- monoclinic GaZn2Cu8 (C2/m): DFT (r2SCAN) size of the Ga NMR quadrupolar coupling CQ 3.04 MHz, maximum gallium nuclear quadrupole resonance (NQR) frequency 1.59 MHz